First-principles data

Compound, Symmetry, Functional, Remark, Result
Mg2Zn2STe3, Pmm2, r²SCAN, -, volume of the unit cell 226.8 Å³; number of atoms in the cell 8; volume per atom 28.35 Å³
YSc2InN4, Cmmm, r²SCAN, -, unit cell volume (Z = 2) 201.8 Å³; volume per atom 12.61 Å³
Sc2HfO5, Cmcm, GGA-PBEsol, -, unit cell volume (32 atoms) 424.1 Å³
K2Be3S4, C222, GGA-PBE, -, volume of the unit cell (18 atoms) 342.9 Å³
La3TlAs, P63/mmc, r²SCAN, -, unit cell volume 308.3 Å³; number of atoms in the cell 10
HfMnRhFe, P4222, SevenNet-l3i5 (machine-learned potential), -, unit-cell volume 234.2 Å³; number of atoms in the cell 16
In3GaAs4, Pmm2, PET-OMAD-S+D3(BJ) (machine-learned potential), -, volume of the unit cell 207.6 Å³; number of formula units Z 1
CaCd2I4Br2, Pmmn, r2SCAN+rVV10, -, conventional cell volume 632.5 Å³; number of atoms in the cell 18
ScCo6As4, P-6m2, GGA-PBE, -, conventional cell volume 143.3 Å³; number of atoms in the cell 11
Rb3Sr3IrO8, R-3m, r²SCAN, -, "unit-cell volume (hexagonal axes, Z = 3) 868.9 Å³"
6H-Ba3Cr2MoO9, -, PBE+U, -, unit cell volume 407.7 Å³; number of formula units Z 2
PbO, I4/mmm, r²SCAN, -, unit-cell volume 226.8 Å³; number of atoms in the cell 8
γ-Li3VO4, -, GGA-PBEsol, -, volume of the conventional unit cell 344.6 Å³; number of formula units Z 4
Y3GeS2, Immm, r²SCAN, -, unit cell volume (Z = 2) 272.9 Å³; volume per atom 22.74 Å³
Li4CuAlSe4, P-1, r2SCAN+rVV10, -, volume of the unit cell 369.6 Å³; number of atoms in the cell 20
RbCdCl3, P63/mmc, r2SCAN+D3(BJ)-ATM+SOC, -, conventional cell volume 284.0 Å³; number of formula units Z 2
Sc2LiAgHf2Se8, Imm2, PET-MAD-S 1.6 (machine-learned potential), -, volume of the conventional unit cell 689.5 Å³; number of atoms in the cell 28
SrBiAsO6, P312, r2SCAN+D3(BJ), -, unit cell volume 126.6 Å³; number of formula units Z 1; volume per atom 14.06 Å³
Au4Zn8Ga, Pmm2, r²SCAN, -, cell volume V (Z = 1) 216.4 Å³
CaO2, Pa-3, r2SCAN+D4, -, unit cell volume (12 atoms) 158.9 Å³; volume per atom 13.24 Å³
Rb2IF5, P-1, r²SCAN, -, volume of the unit cell 177.0 Å³; number of atoms in the cell 8
Pb4SeTeS2, Cmmm, GGA-PBEsol, -, unit-cell volume 452.7 Å³; number of formula units Z 2
TeSe2, C2, PET-OMat-S+D3(BJ) (machine-learned potential), doubtful: it relaxed to a cell whose proportions differ from the given one's by over 8%, volume of the unit cell (6 atoms) 161.5 Å³
Mg2TlAl, F-43m, MS2, -, unit-cell volume 353.1 Å³; number of formula units Z 4